Calculations on Li2AcCu9 [R-3m] with r²SCAN yield a conventional cell volume (hexagonal axes, Z = 3) of 536.0 Å³ and a volume per atom of 14.89 Å³.
Calculations on Zr2RuAl3 [R-3m] with HISS yield a conventional cell volume (hexagonal axes, Z = 3) of 303.9 Å³ and a volume per atom of 16.88 Å³.
Calculations on ordered Ti4Sn0.5Ge0.5N2O [Imm2] with HSE yield a conventional cell volume of 367.7 Å³ and a number of atoms in the cell of 32.
Calculations on MgAl2B6 [P6/mmm] with SCAN yield a conventional cell volume (9 atoms) of 77.92 Å³.
With PBE+U, we obtain for Ca5V5O14 [P1] a conventional cell volume (24 atoms) of 309.6 Å³.
With r2SCAN+D4, we obtain for SbBr2 [P4/nbm] a conventional cell volume (12 atoms) of 385.9 Å³.
With r2SCAN+rVV10, we obtain for Cs2TiCl2F4 [C2/m] a conventional cell volume of 409.0 Å³ and a number of atoms in the cell of 18.
Calculations on CdAlSbSe [Pmn21] with r2SCAN+rVV10 yield a conventional cell volume (Z = 2) of 228.3 Å³.
Calculations on AgVI4 [C2/m] with r2SCAN+U+rVV10 yield a conventional cell volume (12 atoms) of 393.5 Å³ and a volume per atom of 32.79 Å³.
With r2SCAN+D3(BJ)-ATM, we obtain for Fr2PI3Br2 [Cm] a conventional cell volume (Z = 2) of 729.6 Å³.
Calculations on titanium nitride with GGA-PBEsol yield a conventional cell volume (8 atoms) of 74.41 Å³.
With r²SCAN, we obtain for BaPd4Ge12 [Im-3] a conventional cell volume of 663.7 Å³ and a number of formula units Z of 2.
Calculations on GaVCGe [R3m] with GGA-PBE yield a conventional cell volume (hexagonal axes, Z = 3) of 187.2 Å³.
With r²SCAN, we obtain for LuMg2S3 [C2/m] a conventional cell volume (24 atoms) of 438.7 Å³.
With r²SCAN, we obtain for platinum monoboride [P63/mmc] a conventional cell volume (Z = 2) of 43.99 Å³.
With r²SCAN, we obtain for K2SBr6 [Fm-3m] a conventional cell volume of 1104 Å³ and a number of atoms in the cell of 36.
With r²SCAN, we obtain for CoPt5As [P4/mmm] a conventional cell volume (Z = 1) of 109.0 Å³ and a volume per atom of 15.57 Å³.
Calculations on Sc2NiPt9 [P4/mmm] with r²SCAN yield a conventional cell volume of 183.8 Å³ and a number of formula units Z of 1.
With r²SCAN, we obtain for SrTb3Sc2Mg2Ge4H3 [P4/nmm] a conventional cell volume (Z = 2) of 568.8 Å³ and a volume per atom of 18.96 Å³.
Calculations on Nb2TaVPb4Sb4 [I4mm] with r²SCAN yield a conventional cell volume (24 atoms) of 561.7 Å³.
With r²SCAN, we obtain for Hf2TiMoC2N2 [C2] a conventional cell volume of 177.1 Å³ and a number of atoms in the cell of 16.
Calculations on wurtzite InAs [P63mc] with PET-OMat-S (machine-learned potential) yield a conventional cell volume (Z = 2) of 118.8 Å³.
Calculations on rock salt titanium carbide with HSEsol yield a conventional cell volume of 78.32 Å³ and a number of formula units Z of 4.
Calculations on CuZn2AlSe4 [Pm] with HSE yield a conventional cell volume (Z = 1) of 181.1 Å³.
Calculations on Ta3Re2Ge3C [P63/mcm] with r²SCAN yield a conventional cell volume of 257.2 Å³, a number of atoms in the cell of 18 and a volume per atom of 14.29 Å³.
With rev-vdW-DF2, we obtain for aluminum nitride a conventional cell volume of 42.24 Å³ and a number of formula units Z of 2.
Calculations on TiWNi2 [P4/mmm] with GGA-PBEsol yield a conventional cell volume (Z = 1) of 51.50 Å³.
With TPSS, we obtain for HfSiC2 [R3m] a conventional cell volume (hexagonal axes, 12 atoms) of 158.1 Å³ and a volume per atom of 13.17 Å³.
With HSE, we obtain for MgYZn2In [F222] a conventional cell volume (20 atoms) of 424.7 Å³ and a volume per atom of 21.23 Å³.
With r²SCAN, we obtain for Y2AgZn5 [Cmcm] a conventional cell volume (32 atoms) of 606.7 Å³ and a volume per atom of 18.96 Å³.
Calculations on Sr2CuO4 [I4/mmm] with DFT-LDA yield a conventional cell volume of 173.6 Å³ and a number of atoms in the cell of 14.
With MACE-MPA-0 (machine-learned potential), we obtain for ordered ScGa0.5Al0.5O3 [Cm] a conventional cell volume of 226.5 Å³, a number of atoms in the cell of 20 and a volume per atom of 11.32 Å³.